{"compound": "Ra2ZrSnO6", "space_group": "Fm-3m", "method": "r2SCAN", "energy above the convex hull [meV atom⁻¹]": 0.0, "cohesive energy [eV per atom]": 5.86, "theoretical density [g/cm^3]": 8.44, "ΔHf (incl. SOC) [eV per atom]": -2.964}
{"compound": "Ba2US6", "space_group": "P42/nmc", "method": "HSE06", "calculated minimum vertical gap between the valence and conduction bands [eV]": 2.06}
{"compound": "ordered Hg0.2Cd0.8Se", "space_group": "I-4", "method": "LDA", "E_f [eV per atom]": -0.46}
{"compound": "LiPd2Be15", "space_group": "P3m1", "method": "r2SCAN", "shear modulus μ [GPa]": 133, "tensile modulus [GPa]": 297}
{"compound": "La3Ru2Sn3", "space_group": "C2/m", "method": "r2SCAN", "remark": "metallic, and in good metals electrons carry most of the heat", "B/G": 2.05, "longitudinal elastic wave velocity (vl) [km/s]": 3.83, "transverse elastic wave velocity vt [km/s]": 2.08, "average elastic wave velocity vm [km/s]": 2.32, "Debye temperature (ΘD) [K]": 233, "amorphous limit of the lattice thermal conductivity [W/(m K)]": 0.51}
{"compound": "NiNp3O10", "space_group": "P-1", "method": "r2SCAN", "E_f [eV per atom]": -2.74}
{"compound": "amorphous In70Sn25Ge5 oxide", "method": "r2SCAN+rVV10", "remark": "a learned potential made the glass; this method failed its lab check; its conductivities tend to be low", "thermal conductivity (Allen-Feldman, 300 K) [W/(m K)]": 0.759, "thermal diffusivity D at T = 300 K [mm²/s]": 0.312}
{"compound": "Ba2IrPd3Sn4", "space_group": "P-4m2", "method": "r2SCAN", "L*": 80, "color coordinate a*": -5, "CIE b*": 16, "chroma C*": 16}